Computed values

HfZr2In3 [Cmmm] by r²SCAN → mean Bader effective charge Q_B of Hf 0.77 e, mean Bader effective charge Q_B of Zr 0.88 e, mean Bader effective charge Q_B of In -0.84 e
SrNi4O8 [C2/m] by r2SCAN+U → crystal density 4.64 g/cm3, energy relative to competing phases 52 meV/atom
wurtzite-stannite Cu2CdGeS4, Li_Cd, in the growth that favours it most by r2SCAN with HSE06 band edges → formation energy with the Fermi level at midgap 0.08 eV
Ti5Ni4Zn [P4/mmm] by r²SCAN → Ti 3d PDOS per atom integrated over occupied states 3.0, occupied Ti 3d band centre relative to E_F -2.06 eV, Ni 3d PDOS per atom integrated over occupied states 8.8, occupied Ni 3d band centre relative to E_F -2.52 eV, Zn 3d PDOS per atom integrated over occupied states 9.9, occupied Zn 3d band centre relative to E_F -7.22 eV